- NiCo$_{2}$Fe$_{8}$Mn (space group Pmm2), using the MnFe$_{8}$Pt$_{2}$Ni cell parameters: PBEsol (remark: doubtful) mean distance to the nearest neighbour 2.512 Å, mean distance from the Co site to its 12 nearest neighbours 2.554 Å